Simulation summary

alpha-cesium lead tribromide
functional: r²SCAN
conventional cell volume: 210.1 Å³
number of atoms in the cell: 5
volume per atom: 42.02 Å³

Ba₂OsRhO₆ (R3̄)
functional: OFR2
unit-cell volume (hexagonal axes): 389.8 Å³
number of formula units Z: 3

WAu₄ (I4/mmm)
functional: HSE06
cell volume: 169.5 Å³
number of atoms in the cell: 10
volume per atom: 16.95 Å³

Mg₂SiGeAs₄ (I4̄)
functional: MACE-MPA-0 (machine-learned potential)
unit-cell volume: 396.4 Å³
number of atoms in the cell: 16
volume per atom: 24.77 Å³